DFT results

Within HSE06, SnPdLa [P6̄m2] is found to have a unit cell volume of 75.43 Å³, a number of formula units Z of 1 and a volume per atom of 25.14 Å³. SnCaSr [F4̄3m] was studied in PET-OMAD-S (machine-learned potential), where its volume of the conventional unit cell equals 454.0 Å³ and its number of formula units Z equals 4. Cu2ZnO2 [C222] was studied in HSE06, where its cell volume V equals 124.1 Å³ and its number of atoms in the cell equals 10. Within r2SCAN+D3(BJ), TaHfS₂Se₂ [P2/m] is found to have a unit cell volume of 132.5 Å³ and a number of atoms in the cell of 6.